DFT results

formula & space group & system & theory & remark & result \\
\hline
Ca₃Ni₇Cu₂ & R3̄m & - & r2SCAN & - & zz component of the Cu electric-field-gradient tensor in its principal axis system -4.86 ×10²¹ V/m²; copper electric field gradient (EFG) asymmetry parameter 0.00; magnitude of e²qQ/h at the Cu site 25.8 MHz; highest Cu NQR frequency 12.9 MHz \\
CdInSbTe & R3m & Sb-site C & DD-RSH-CAM & - & trap level Et − Ev (1−/0) 0.03 eV; trap depth Ec − Et (1−/0) 0.95 eV \\
PNO & Cc & - & PET-OMat-S+D3(BJ) (machine-learned potential) & - & volume per atom 12.4 Å³ per atom \\
Au₄Cr & I4/m & - & PBEsol & not the ground state & magnetization M 0.73 μ_B/atom \\
CaLa₂Pt & R3m & - & r2SCAN & - & N_3d(EF) of Ca in states/(eV·Ca atom) 0.43; N_5d(EF) of La in states/(eV·La atom) 0.80; N_4f(EF) of La in states/(eV·La atom) 0.073; N_5d(EF) of Pt in states/(eV·Pt atom) 0.056 \\
MgLa₂Y(100) slab & I4̄m2 & 12.3 Å thick film & HISS & - & calculated band-gap energy 0.00 eV \\
YMgFe₄ & F4̄3m & - & r2SCAN & - & N_4d(EF) of Y in states/(eV·Y atom) 0.40; N_3d(EF) of Fe in states/(eV·Fe atom) 0.54 \\
InSe (indium monoselenide) & I4/mmm & - & r2SCAN & - & reflectance at a wavelength of 450 nm 46 %; reflectance at a wavelength of 550 nm 50 %; reflectance at a wavelength of 633 nm 46 %; reflectance at a wavelength of 650 nm 46 % \\
PtCu₂Al & I4̄m2 & - & EAM (force field) & - & lowest Γ-point phonon frequency excluding acoustic modes (imaginary reported as negative) 128.6 cm⁻¹ \\
Ba6AuSn2 & P21/c & - & r2SCAN & - & E_hull 93 meV atom⁻¹; cohesive energy Ec 3.07 eV atom⁻¹; crystal density 4.89 g/cm³; formation energy E_f calculated with spin–orbit coupling (SOC) -0.606 eV atom⁻¹ \\
BaSnIr₂O₆ & C2/m & temperature: 300 & HSE06 & - & HSE06 lattice thermal conductivity κ_lat in the c direction at 300 K from the phonon Boltzmann equation 3.47 W/m·K \\
Cu₂ZnSiTe₂S₂ & Fmm2 & temperature: 300 K & r2SCAN & - & 100 × F_cubic/F_harmonic at classical thermal displacements 21; percent 4-phonon contribution to τ⁻¹ of heat-carrying phonons 15; Wigner coherence term as a percentage of total κL 2 \\